Calculated properties

| crystal | symmetry | method | result |
|---|---|---|---|
| Cu3Co3O8 | P-4m2 | r²SCAN+U | unit cell volume 270.8 Å³; number of atoms in the cell 28 |
| NiTeO | P4/nmm | OFR2 | conventional cell volume (6 atoms) 105.9 Å³ |
| Y6Zn2Sb | Immm | r²SCAN | volume of the conventional unit cell 991.8 Å³; number of atoms in the cell 36 |
| ScZrGa4 | F-43m | MACE-MPA-0 (machine-learned potential) | volume of the conventional unit cell (24 atoms) 416.9 Å³ |
| Cs4AuCl5 | Amm2 | r²SCAN+rVV10 | unit cell volume 1303 Å³; number of formula units Z 4 |
| WRu3 | P-6m2 | r²SCAN+rVV10 | volume of the unit cell 56.08 Å³; number of formula units Z 1 |
| rock-salt CdS | - | PBEsol | volume of the conventional unit cell 158.0 Å³; number of atoms in the cell 8; volume per atom 19.74 Å³ |
| β-ZrSi | - | MACE-MPA-0 (machine-learned potential) | cell volume V 140.6 Å³; number of atoms in the cell 8 |
| ZrGaAl2 | P4/mmm | r²SCAN | volume of the conventional unit cell (4 atoms) 67.84 Å³ |
| Ba2RhZn2 | C2/m | r²SCAN | unit cell volume 592.8 Å³; number of formula units Z 4; volume per atom 29.64 Å³ |
| Ba2SrW2O9 | R-3m | PBEsol | cell volume (hexagonal axes, 42 atoms) 568.8 Å³ |
| Gd3Si2O8Cl | C2/c | PBE+U | cell volume (Z = 4) 764.4 Å³ |